First-principles data

- AgYBaSe3 in Cmcm, Zr_Y center: r2SCAN+rVV10 with HSE06 band edges (remark: further charges may be stable) zero-phonon transition energy for hole capture by the q = 0 defect 1.42 eV, reorganisation energy λ for hole capture by a centre of charge 0 0.33 eV, average phonon energy for hole capture in charge state 0 18 meV, lower-bound Huang-Rhys factor for capture of a hole by the defect with charge 0 18.0, crossing-point barrier for nonradiative multiphonon hole capture by the center in charge state 0 0.88 eV, vertical emission energy for radiative hole capture by the 0 state 1.08 eV
- barium trimolybdate (BaMo3O10) in P2_1/c, N_O center, Wyckoff 4e, x = 0.37, y = 0.12, z = 0.11: r2SCAN with HSE06 band edges ZPL (e⁻ capture at q = 0) 1.89 eV, d_FC (electron capture, initial charge state 0) 1.17 eV, average vibrational quantum for electron capture by a centre of charge 0 55 meV, lower bound on the Huang–Rhys factor S for electron capture in charge state 0 21.2, classical barrier height E_b for radiationless electron capture at defect charge 0 0.11 eV, vertical emission energy for radiative electron capture by the 0 state 0.72 eV
- InAsSe3 in Cmc2_1, Se_In center: r2SCAN+rVV10 with HSE06 band edges (remark: further charges may be stable) zero-phonon transition energy for hole capture by the q = -1 defect 0.66 eV, reorganisation energy λ for hole capture by a centre of charge -1 0.23 eV, average phonon energy for hole capture in charge state -1 14 meV, lower-bound Huang-Rhys factor for capture of a hole by the defect with charge -1 16.9, crossing-point barrier for nonradiative multiphonon hole capture by the center in charge state -1 0.20 eV, vertical emission energy for radiative hole capture by the -1 state 0.43 eV
- PtOF2 in Pca2_1, F_O center: r2SCAN+rVV10 with HSE06 band edges zero-phonon transition energy for hole capture by the q = 0 defect 1.31 eV, reorganisation energy λ for hole capture by a centre of charge 0 0.25 eV, average phonon energy for hole capture in charge state 0 49 meV, vertical emission energy for radiative hole capture by the 0 state 1.06 eV
- Ba3(AsO4)2 in R-3m, Mo on As's site: r2SCAN with HSE06 band edges zero-phonon transition energy for hole capture by the q = 0 defect 4.56 eV, reorganisation energy λ for hole capture by a centre of charge 0 1.48 eV, average phonon energy for hole capture in charge state 0 72 meV, lower-bound Huang-Rhys factor for capture of a hole by the defect with charge 0 20.6, vertical emission energy for radiative hole capture by the 0 state 3.08 eV
- Ta9VO25 in I-4, interstitial V: r2SCAN with HSE06 band edges (remark: further charges may be stable) ZPL (e⁻ capture at q = +4) 2.14 eV, d_FC (electron capture, initial charge state +4) 1.32 eV, average vibrational quantum for electron capture by a centre of charge +4 64 meV, lower bound on the Huang–Rhys factor S for electron capture in charge state +4 20.7, classical barrier height E_b for radiationless electron capture at defect charge +4 0.13 eV, vertical emission energy for radiative electron capture by the +4 state 0.82 eV
- HfP2S6 in Fdd2, As on S's site, site 16b at 0.01 0.23 0.17: r2SCAN+rVV10 with HSE06 band edges zero-phonon transition energy for hole capture by the q = -1 defect 1.77 eV, reorganisation energy λ for hole capture by a centre of charge -1 0.48 eV, average phonon energy for hole capture in charge state -1 40 meV, lower-bound Huang-Rhys factor for capture of a hole by the defect with charge -1 11.9, crossing-point barrier for nonradiative multiphonon hole capture by the center in charge state -1 0.87 eV, vertical emission energy for radiative hole capture by the -1 state 1.29 eV
- lithium hydride (LiH) in Fm-3m, V_H center: r2SCAN with HSE06 band edges zero-phonon transition energy for hole capture by the q = 0 defect 2.82 eV, reorganisation energy λ for hole capture by a centre of charge 0 0.90 eV, average phonon energy for hole capture in charge state 0 101 meV, lower-bound Huang-Rhys factor for capture of a hole by the defect with charge 0 9.0, crossing-point barrier for nonradiative multiphonon hole capture by the center in charge state 0 1.01 eV, vertical emission energy for radiative hole capture by the 0 state 1.91 eV
- ordered CuAlSe1.5S0.5 in C2, N_Se center, Wyckoff site 4c, atomic coordinates 0.25, 0.73, 0.75: r2SCAN with HSE06 band edges (remark: further charges may be stable) ZPL (e⁻ capture at q = 0) 1.96 eV, d_FC (electron capture, initial charge state 0) 0.14 eV, vertical emission energy for radiative electron capture by the 0 state 1.82 eV, 300 K emission peak width (FWHM) for capture of a CBM electron by the 0 charge state 0.20 eV
- orthorhombic magnesium germanium nitride in Pna2_1, V_N center, 4a position with (x, y, z) = (0.1, 0.14, 0.41): r2SCAN with HSE06 band edges zero-phonon transition energy for hole capture by the q = 0 defect 2.77 eV, reorganisation energy λ for hole capture by a centre of charge 0 0.65 eV, average phonon energy for hole capture in charge state 0 60 meV, lower-bound Huang-Rhys factor for capture of a hole by the defect with charge 0 10.8, crossing-point barrier for nonradiative multiphonon hole capture by the center in charge state 0 1.73 eV, vertical emission energy for radiative hole capture by the 0 state 2.12 eV
- BiBa2SbO6 in R-3, Pb_Bi center: r2SCAN with HSE06 band edges ZPL (e⁻ capture at q = 0) 1.93 eV, d_FC (electron capture, initial charge state 0) 0.65 eV, average vibrational quantum for electron capture by a centre of charge 0 68 meV, lower bound on the Huang–Rhys factor S for electron capture in charge state 0 9.6, vertical emission energy for radiative electron capture by the 0 state 1.28 eV
- Bi2Sr2O7 in Imma, V_Bi center, Wyck. 4d, x/a = 0.25, y/b = 0.25, z/c = 0.75: r2SCAN with HSE06 band edges (remark: further charges may be stable) zero-phonon transition energy for hole capture by the q = +2 defect 1.49 eV, reorganisation energy λ for hole capture by a centre of charge +2 0.77 eV, vertical emission energy for radiative hole capture by the +2 state 0.72 eV, emission FWHM at room temperature for hole capture in charge state +2 0.53 eV
- Mo3InLiO8 in P3m1, Re_Mo center: r2SCAN with HSE06 band edges (remark: further charges may be stable) zero-phonon transition energy for hole capture by the q = 0 defect 1.51 eV, reorganisation energy λ for hole capture by a centre of charge 0 0.47 eV, average phonon energy for hole capture in charge state 0 70 meV, lower-bound Huang-Rhys factor for capture of a hole by the defect with charge 0 6.8, vertical emission energy for radiative hole capture by the 0 state 1.04 eV
- GaSr2SiP in P2_1/m, N_Si center: r2SCAN+rVV10 with HSE06 band edges zero-phonon transition energy for hole capture by the q = 0 defect 0.29 eV, reorganisation energy λ for hole capture by a centre of charge 0 0.33 eV, average phonon energy for hole capture in charge state 0 27 meV, lower-bound Huang-Rhys factor for capture of a hole by the defect with charge 0 12.4, crossing-point barrier for nonradiative multiphonon hole capture by the center in charge state 0 0.00 eV
- wurtzite BeO in P63mc, interstitial Li: HSE06 (remark: further charges may be stable) zero-phonon transition energy for hole capture by the q = 0 defect 8.53 eV, reorganisation energy λ for hole capture by a centre of charge 0 2.95 eV, average phonon energy for hole capture in charge state 0 92 meV, lower-bound Huang-Rhys factor for capture of a hole by the defect with charge 0 31.9, crossing-point barrier for nonradiative multiphonon hole capture by the center in charge state 0 2.64 eV, vertical emission energy for radiative hole capture by the 0 state 5.58 eV
- hexagonal lanthanum(III) oxide in P-3m1, V_O center, Wyckoff 2d, x = 1/3, y = 2/3, z = 0.65: HSE06 (remark: further charges may be stable) zero-phonon transition energy for hole capture by the q = +1 defect 3.84 eV, reorganisation energy λ for hole capture by a centre of charge +1 1.14 eV, average phonon energy for hole capture in charge state +1 38 meV, lower-bound Huang-Rhys factor for capture of a hole by the defect with charge +1 29.7, crossing-point barrier for nonradiative multiphonon hole capture by the center in charge state +1 1.60 eV, vertical emission energy for radiative hole capture by the +1 state 2.70 eV
- distrontium stannate (Sr2SnO4) in Cmce, Li_Sr center: r2SCAN with HSE06 band edges ZPL (e⁻ capture at q = 0) 3.44 eV, d_FC (electron capture, initial charge state 0) 1.16 eV, average vibrational quantum for electron capture by a centre of charge 0 47 meV, lower bound on the Huang–Rhys factor S for electron capture in charge state 0 24.5, classical barrier height E_b for radiationless electron capture at defect charge 0 1.12 eV, vertical emission energy for radiative electron capture by the 0 state 2.28 eV
- LiNbO3-type zinc metatitanate in R3c, Co_Zn center: r2SCAN with HSE06 band edges (remark: further charges may be stable) ZPL (e⁻ capture at q = +2) 3.44 eV, d_FC (electron capture, initial charge state +2) 0.59 eV, average vibrational quantum for electron capture by a centre of charge +2 75 meV, lower bound on the Huang–Rhys factor S for electron capture in charge state +2 7.8, vertical emission energy for radiative electron capture by the +2 state 2.85 eV
- Al2CS in P-4m2, V_S center: r2SCAN with HSE06 band edges (remark: further charges may be stable) zero-phonon transition energy for hole capture by the q = +1 defect 0.85 eV, reorganisation energy λ for hole capture by a centre of charge +1 0.51 eV, average phonon energy for hole capture in charge state +1 43 meV, lower-bound Huang-Rhys factor for capture of a hole by the defect with charge +1 11.9, crossing-point barrier for nonradiative multiphonon hole capture by the center in charge state +1 0.06 eV
- GaNa3K6Sb4 in P6_3/mmc, Ga_Na center: r2SCAN+rVV10 with HSE06 band edges (remark: further charges may be stable) ZPL (e⁻ capture at q = +1) 0.75 eV, d_FC (electron capture, initial charge state +1) 0.38 eV, average vibrational quantum for electron capture by a centre of charge +1 13 meV, lower bound on the Huang–Rhys factor S for electron capture in charge state +1 29.2, classical barrier height E_b for radiationless electron capture at defect charge +1 0.09 eV, vertical emission energy for radiative electron capture by the +1 state 0.37 eV
- Nb2SiTe4 in P21/c, interstitial H: r2SCAN+rVV10 with HSE06 band edges ZPL (e⁻ capture at q = +1) 0.22 eV, d_FC (electron capture, initial charge state +1) 0.02 eV, vertical emission energy for radiative electron capture by the +1 state 0.20 eV, 300 K emission peak width (FWHM) for capture of a CBM electron by the +1 charge state 0.07 eV
- ordered Ba0.5Ca0.5Ga2O4 in Imm2, Co_Ga center: r2SCAN with HSE06 band edges (remark: further charges may be stable) ZPL (e⁻ capture at q = +1) 3.04 eV, d_FC (electron capture, initial charge state +1) 0.93 eV, average vibrational quantum for electron capture by a centre of charge +1 74 meV, lower bound on the Huang–Rhys factor S for electron capture in charge state +1 12.6, vertical emission energy for radiative electron capture by the +1 state 2.11 eV
- BaPdP2O8 in C2/m, Cr_Pd center: r2SCAN with HSE06 band edges (remark: further charges may be stable) ZPL (e⁻ capture at q = +1) 1.70 eV, d_FC (electron capture, initial charge state +1) 0.40 eV, average vibrational quantum for electron capture by a centre of charge +1 95 meV, lower bound on the Huang–Rhys factor S for electron capture in charge state +1 4.2, classical barrier height E_b for radiationless electron capture at defect charge +1 1.06 eV, vertical emission energy for radiative electron capture by the +1 state 1.30 eV
- Pb(OH)I in Pnma, Pb vacancy: r2SCAN with HSE06 band edges ZPL (e⁻ capture at q = -1) 2.86 eV, d_FC (electron capture, initial charge state -1) 1.01 eV, average vibrational quantum for electron capture by a centre of charge -1 26 meV, lower bound on the Huang–Rhys factor S for electron capture in charge state -1 39.4, classical barrier height E_b for radiationless electron capture at defect charge -1 0.84 eV, vertical emission energy for radiative electron capture by the -1 state 1.84 eV
- Ag2CaO4 in I4_1/a, Li_Ca center: r2SCAN with HSE06 band edges (remark: further charges may be stable) ZPL (e⁻ capture at q = 0) 1.93 eV, d_FC (electron capture, initial charge state 0) 0.20 eV, average vibrational quantum for electron capture by a centre of charge 0 47 meV, lower bound on the Huang–Rhys factor S for electron capture in charge state 0 4.3, classical barrier height E_b for radiationless electron capture at defect charge 0 3.62 eV, vertical emission energy for radiative electron capture by the 0 state 1.72 eV
- Rb4Th2P6Se18 in P-1, I_Se center, 2i site at (0.27, 0.03, 0.98): r2SCAN+rVV10 with HSE06 band edges (remark: further charges may be stable) zero-phonon transition energy for hole capture by the q = -1 defect 1.22 eV, reorganisation energy λ for hole capture by a centre of charge -1 0.53 eV, average phonon energy for hole capture in charge state -1 15 meV, lower-bound Huang-Rhys factor for capture of a hole by the defect with charge -1 36.0, crossing-point barrier for nonradiative multiphonon hole capture by the center in charge state -1 0.23 eV, vertical emission energy for radiative hole capture by the -1 state 0.70 eV
- La2Zr2O7 in Fd-3m, Hf on La's site: r2SCAN with HSE06 band edges (remark: further charges may be stable) zero-phonon transition energy for hole capture by the q = -3 defect 4.41 eV, reorganisation energy λ for hole capture by a centre of charge -3 0.86 eV, average phonon energy for hole capture in charge state -3 39 meV, lower-bound Huang-Rhys factor for capture of a hole by the defect with charge -3 21.9, vertical emission energy for radiative hole capture by the -3 state 3.55 eV
- iodine(III) chloride (ICl3) in P2_1/c, Se_Cl center, Wyckoff 4e, x = 0.29, y = 0.08, z = 0.32: r2SCAN+rVV10 with HSE06 band edges zero-phonon transition energy for hole capture by the q = -1 defect 1.66 eV, reorganisation energy λ for hole capture by a centre of charge -1 0.60 eV, vertical emission energy for radiative hole capture by the -1 state 1.06 eV, emission FWHM at room temperature for hole capture in charge state -1 0.42 eV
- BeSiAsP in I2_12_12_1, V_Si center: r2SCAN with HSE06 band edges (remark: further charges may be stable) ZPL (e⁻ capture at q = +1) 0.84 eV, d_FC (electron capture, initial charge state +1) 0.36 eV, average vibrational quantum for electron capture by a centre of charge +1 32 meV, lower bound on the Huang–Rhys factor S for electron capture in charge state +1 11.0, classical barrier height E_b for radiationless electron capture at defect charge +1 0.16 eV, vertical emission energy for radiative electron capture by the +1 state 0.48 eV
- α-Si3N4 in P31c, interstitial C: r2SCAN with HSE06 band edges ZPL (e⁻ capture at q = -1) 3.11 eV, d_FC (electron capture, initial charge state -1) 1.88 eV, vertical emission energy for radiative electron capture by the -1 state 1.23 eV, 300 K emission peak width (FWHM) for capture of a CBM electron by the -1 charge state 0.92 eV
- La4N2Se3 in C2/c, interstitial La: r2SCAN+rVV10 with HSE06 band edges (remark: further charges may be stable) zero-phonon transition energy for hole capture by the q = +2 defect 1.88 eV, reorganisation energy λ for hole capture by a centre of charge +2 0.23 eV, average phonon energy for hole capture in charge state +2 37 meV, lower-bound Huang-Rhys factor for capture of a hole by the defect with charge +2 6.1, vertical emission energy for radiative hole capture by the +2 state 1.65 eV
- CaZn2As2 in P-3m1, Zn on Ca's site: r2SCAN with HSE06 band edges zero-phonon transition energy for hole capture by the q = -1 defect 0.88 eV, reorganisation energy λ for hole capture by a centre of charge -1 0.34 eV, average phonon energy for hole capture in charge state -1 8 meV, lower-bound Huang-Rhys factor for capture of a hole by the defect with charge -1 41.7, crossing-point barrier for nonradiative multiphonon hole capture by the center in charge state -1 0.22 eV, vertical emission energy for radiative hole capture by the -1 state 0.54 eV